DFT results

crystal, space group, theory, result
Cd5SeS2Te2, "Cm, monoclinic", r2SCAN, volume of the conventional unit cell (20 atoms) 594.4 Å³
AlAg2BTe4, "I-4, tetragonal", r2SCAN, volume of the conventional unit cell (Z = 2) 439.5 Å³; volume per atom 27.47 Å³
Pa3Fr4Si4O17, "C2/m, monoclinic", r2SCAN, volume of the conventional unit cell 1030 Å³; number of formula units Z 2; volume per atom 18.40 Å³
NbW3Mo6, P21/m, SevenNet-l3i5 (machine-learned potential), volume of the conventional unit cell (20 atoms) 323.5 Å³